First-principles data

LiBiSiS4 [P4/nbm]
functional: r2SCAN+rVV10
net magnetic moment μ: 0.00 μB/atom

Nb6MnRh [I4/mmm]
functional: DFT-r2SCAN
net magnetic moment μ: 0.00 μB/atom

TiWNi14 [P4/mmm]
functional: DFT-r2SCAN
net magnetic moment μ: 0.30 μB/atom

TiCo2Rh [P4/mmm]
functional: DFT-r2SCAN
net magnetic moment μ: 0.70 μB/atom

RbNaFe2Cl6 [C2/c]
functional: r2SCAN+U+rVV10
net magnetic moment μ: 0.00 μB/atom

CdGaAsO [Pca2_1]
functional: r2SCAN+rVV10
net magnetic moment μ: 0.00 μB/atom

UFe5Si3 [P4/mmm]
functional: rev-vdW-DF2
remark: doubtful
net magnetic moment μ: 0.29 μB/atom

Fe2PdSb6 [P21212]
functional: r2SCAN+rVV10
net magnetic moment μ: 0.00 μB/atom